Calculated properties

Q: What does r2SCAN shifted to the HSE06 gap give for Hf₃O₃N₂ in Cm, monoclinic?
A: The refractive index (589 nm, 42° from c) is 2.22, the n (E ∥ b, λ = 589 nm) is 2.26 and the n (λ = 589 nm, E at 42° to a) is 2.27.